Calculated properties

With r²SCAN on a learned potential's paths, we obtain for vacancy-mediated yttrium self-diffusion in YP5 (P2_1/m) (ion charge: 3, path: the easiest) a migration barrier of 1.75 eV.
With r²SCAN+rVV10, we obtain for SnZnCs2Te4 (Cc) a magnetic moment of 0.0 μB/atom.
Calculations on a V2AlC (0001) contact to InGaZnO4 (11-20) with r²SCAN+rVV10 with HSE06 band edges (remark: this method failed a lab check: a barrier's change between two metals on one substrate) yield an electron barrier of -0.17 eV and a hole barrier of 3.16 eV.
With r²SCAN, we obtain for AuNb2Ti (P4mm) a shear modulus of 48.3 GPa, a Young's modulus of 132 GPa, a Poisson ratio of 0.37, a density of 10.2 g/cm³, a hydrostatic bulk modulus of 164 GPa and a universal anisotropy index of 0.11.
Calculations on FrZnCmTe3 (Cmcm) with r²SCAN+rVV10 yield an electron effective mass of 0.67 m_e.
With r²SCAN, we obtain for RhZrSi3 (Cmmm) a states at the Fermi level of 0.29 per eV per atom.
With HSE06+SOC, we obtain for holes in Ag3SbO4 (P4122) a Seebeck coefficient at 900 K (doping 1e+18 per cm³) of 300 μV/K, a Seebeck coefficient at 900 K (doping 1e+19 per cm³) of 562 μV/K, a Seebeck coefficient at 900 K (doping 1e+20 per cm³) of 371 μV/K and a Seebeck coefficient at 900 K (doping 1e+21 per cm³) of 175 μV/K.
Calculations on Fr2AgScF6 (Fm-3m) with r²SCAN yield a nearest neighbours (Sc–F) of 2.03 Å, a nearest neighbours (Ag–F) of 2.50 Å and a nearest neighbours (Fr–F) of 3.21 Å.
Calculations on Pd3Pt5 (P4/mmm) with optB88-vdW yield a density of states within about 0.2 eV of the Fermi level of 1.879 states/eV per atom.
With r²SCAN, we obtain for BiGa2In4 (Cmmm) an absorption of a small sphere in water (400 to 700 nm) of 5.5 μm²/μm³ and an absorption of a small sphere in water (700 to 1350 nm) of 2.0 μm²/μm³.
Calculations on La2ScGa2 (C2/m) with r²SCAN yield a nearest neighbours (Ga–Ga) of 2.59 Å, a nearest neighbours (Sc–Ga) of 2.79 Å and a nearest neighbours (La–Ga) of 3.25 Å.
With r²SCAN, we obtain for Al7Mn5Zr (Cm) a shear modulus of 75.2 GPa, a Young's modulus of 179 GPa, a Poisson ratio of 0.19, a density of 4.75 g/cm³, a hydrostatic bulk modulus of 96.2 GPa and a universal anisotropy index of 0.22.
Calculations on Nb on Ti's site in SrMg3TiN4 (I41/a) with r²SCAN with HSE06 band edges yield a unpaired electrons (charge +1) of 0.00 and a unpaired electrons (charge 0) of 1.
Calculations on Zn4IrY (F-43m) with r²SCAN yield an energy above hull of 0.0 meV/atom, a cohesive energy of 3.34 eV/atom, a density of 9.84 g/cm³ and a formation energy with spin-orbit coupling of -0.481 eV/atom.
With HSE03, we obtain for SnLu2GeO7 (Imma) a computed band gap of 4.4 eV.
With r²SCAN, we obtain for CoAl3 (P42/mnm) a bulk modulus of 120 GPa.
With r²SCAN+rVV10 with HSE06 band edges, we obtain for the InGaAs2 (100) [zincblende (110)]/AlInAs2 (100) [zincblende (110)] heterojunction (remark: not checked against measurements) a valence offset (film less substrate) of 0.31 eV and a conduction offset (film less substrate) of -0.53 eV.
Calculations on ScHf2Fe9 (R-3m) with PET-OMat-S (machine-learned potential) yield a shear modulus (Hill average) of 68.00 GPa, a Young's modulus (Hill average) of 170.9 GPa, an elastic constant C11 of 211.2 GPa, an elastic constant C12 of 71.96 GPa, an elastic constant C13 of 63.53 GPa and an elastic constant C33 of 232.5 GPa.
With r²SCAN with HSE06 band edges, we obtain for the point defect N_i in Zr3N4 (Pnma) (in equilibrium with the phases into which the crystal would decompose) (remark: further charges may be stable) a formation energy with Fermi level at valence band top (charge +3) of 1.59 eV, a formation energy with Fermi level at valence band top (charge +2) of 2.09 eV, a formation energy with Fermi level at valence band top (charge +1) of 2.60 eV, a formation energy with Fermi level at valence band top (charge 0) of 3.93 eV, a formation energy with Fermi level at valence band top (charge -1) of 4.71 eV and a formation energy with Fermi level at valence band top (charge -2) of 7.29 eV.
With r²SCAN, we obtain for tetragonal YbC2 a resistivity times mean free path along worst axis of 23.6 ×10⁻¹⁶ Ω m² and a spin polarisation of current of 63 %.
With r²SCAN, we obtain for P2Se2O9 (Cc) (remark: signs depend on the cell's orientation) a piezoelectric strain coefficient (d31) of 2.7 pC/N, a piezoelectric strain coefficient (d32) of -16.1 pC/N, a piezoelectric strain coefficient (d33) of 11.5 pC/N and a piezoelectric strain coefficient (d35) of -12.8 pC/N.
With r²SCAN, we obtain for In5PtLa (P4/mmm) a resistivity times mean free path along worst axis of 19.8 ×10⁻¹⁶ Ω m².
Calculations on InCu2BaS4 (I-42m) with r²SCAN yield a formation energy of -1.0 eV/atom.
Calculations on interstitial H in Na2Te2O5 (C2/c) with DD-RSH-CAM yield a transition level above valence band (+1/0) of 4.04 eV, a transition level below conduction band (+1/0) of 1.35 eV, a transition level above valence band (0/-1) of 4.22 eV and a transition level below conduction band (0/-1) of 1.18 eV.
Calculations on Hg2Mg2Ag2Tl3NaS10 (C222) with r²SCAN yield a density of 5.28 g/cm³ and a cohesive energy of 2.93 eV/atom.
Calculations on O vacancy in CaSb10O10S6 (C2/c) (site 8f at 0.02 0.17 0.48) with HSE (remark: further charges may be stable; The perfect crystal gains by a distortion that a defect or a carrier set off in another calculation, so it is probably unstable at 0 K, and these numbers are for the undistorted form) yield a transition level above valence band (+2/0) of 1.20 eV and a transition level below conduction band (+2/0) of 1.30 eV.
With r²SCAN+rVV10, we obtain for Bi3Pd4CaSr2 (P-4m2) a plasma frequency of 3.20 eV, a rms Fermi velocity of 4.71 ×10⁵ m/s, a resistivity times mean free path of 23.2 ×10⁻¹⁶ Ω m², a lowest plasma frequency of 2.45 eV, a highest plasma frequency of 3.52 eV and a resistivity times mean free path along best axis of 18.7 ×10⁻¹⁶ Ω m².
Calculations on CoMo2B2 (P4/mbm) with r²SCAN yield a plasma frequency of 3.37 eV, a rms Fermi velocity of 3.00 ×10⁵ m/s and a highest plasma frequency of 3.43 eV.
With r²SCAN, we obtain for GaZn2Ca4 (R-3m) a formation energy of -0.2 eV/atom.
With r²SCAN, we obtain for ilmenite-type ZnGeO3 a density of 6.26 g/cm³, an energy above competing phases of 16 meV/atom and a cohesive energy of 4.53 eV/atom.
With r²SCAN, we obtain for RuMoNb3 (Cmcm) a mean interband ε2 from 800 to 2500 nm of 46.
With HSE, we obtain for Li2TeO3 (P-1) a computed least direct gap of 4.80 eV, a computed band gap with spin-orbit coupling of 4.62 eV and a computed least direct gap with spin-orbit coupling of 4.79 eV.